{"compound": "Ba2NiSn3", "space_group": "Fmmm", "method": "DFT-r2SCAN", "interband ε2 at 3 eV": 9.3, "interband ε2 at 5 eV": 6.3}
{"compound": "cubic Mn7O12Sr", "method": "r2SCAN+U", "interband ε2 at 0.5 eV": 7.8, "interband ε2 at 0.75 eV": 8.9, "interband ε2 at 1 eV": 7.5, "interband ε2 at 1.25 eV": 4.4, "interband ε2 at 1.5 eV": 2.3, "interband ε2 at 2 eV": 3.3}
{"compound": "In2Pd3Sc3Sn", "space_group": "Amm2, no. 38", "method": "DFT-r2SCAN", "interband ε2 at 3 eV": 13, "interband ε2 at 5 eV": 8.2}
{"compound": "Ni2PTe2", "space_group": "P6_3/mmc, no. 194", "method": "r2SCAN+rVV10", "interband ε2 at 3 eV": 11, "interband ε2 at 5 eV": 6.9}
{"compound": "LuTl3", "space_group": "Pm-3m", "method": "DFT-r2SCAN", "interband ε2 at 0.5 eV": 147, "interband ε2 at 0.75 eV": 59, "interband ε2 at 1 eV": 43, "interband ε2 at 1.25 eV": 34, "interband ε2 at 1.5 eV": 24, "interband ε2 at 2 eV": 14}
{"compound": "Mo5PdV6", "space_group": "Immm, no. 71", "method": "DFT-r2SCAN", "interband ε2 at 0.5 eV": 141, "interband ε2 at 0.75 eV": 87, "interband ε2 at 1 eV": 77, "interband ε2 at 1.25 eV": 57, "interband ε2 at 1.5 eV": 41, "interband ε2 at 2 eV": 30}
{"compound": "Ir7Rh3", "space_group": "C2/m, no. 12", "method": "DFT-r2SCAN", "interband ε2 at 0.5 eV": 121, "interband ε2 at 0.75 eV": 70, "interband ε2 at 1 eV": 51, "interband ε2 at 1.25 eV": 43, "interband ε2 at 1.5 eV": 40, "interband ε2 at 2 eV": 38}
{"compound": "AgGeSn2Te4", "space_group": "P2/m, no. 10", "method": "r2SCAN+rVV10", "interband ε2 at 3 eV": 20, "interband ε2 at 5 eV": 3.5}
{"compound": "ScCoGe", "space_group": "P-62m", "method": "DFT-r2SCAN", "interband ε2 at 3 eV": 17, "interband ε2 at 5 eV": 8.6}
{"compound": "Ba2InSi", "space_group": "Amm2, no. 38", "method": "DFT-r2SCAN", "interband ε2 at 0.5 eV": 14, "interband ε2 at 0.75 eV": 15, "interband ε2 at 1 eV": 15, "interband ε2 at 1.25 eV": 13, "interband ε2 at 1.5 eV": 11, "interband ε2 at 2 eV": 15}
{"compound": "Ca5Zn4Ga", "space_group": "P4/mmm", "method": "DFT-r2SCAN", "interband ε2 at 0.5 eV": 44, "interband ε2 at 0.75 eV": 19, "interband ε2 at 1 eV": 9.6, "interband ε2 at 1.25 eV": 6.7, "interband ε2 at 1.5 eV": 6.6, "interband ε2 at 2 eV": 9.1}
{"compound": "Al2IrLa", "space_group": "R-3m, no. 166", "method": "DFT-r2SCAN", "interband ε2 at 3 eV": 6.6, "interband ε2 at 5 eV": 7.6}
{"compound": "BaAuSn2As", "space_group": "Cmcm", "method": "r2SCAN+rVV10", "interband ε2 at 3 eV": 14, "interband ε2 at 5 eV": 5.7}
{"compound": "Co3CuSc2", "space_group": "R-3m, no. 166", "method": "DFT-r2SCAN", "interband ε2 at 0.5 eV": 41, "interband ε2 at 0.75 eV": 39, "interband ε2 at 1 eV": 49, "interband ε2 at 1.25 eV": 37, "interband ε2 at 1.5 eV": 31, "interband ε2 at 2 eV": 22}
{"compound": "As3MgPd4Sr2", "space_group": "P-4m2, no. 115", "method": "DFT-r2SCAN", "interband ε2 at 0.5 eV": 64, "interband ε2 at 0.75 eV": 32, "interband ε2 at 1 eV": 23, "interband ε2 at 1.25 eV": 15, "interband ε2 at 1.5 eV": 17, "interband ε2 at 2 eV": 9.9}
{"compound": "Al2PtZn", "space_group": "Cmcm, no. 63", "method": "DFT-r2SCAN", "interband ε2 at 3 eV": 18, "interband ε2 at 5 eV": 7.8}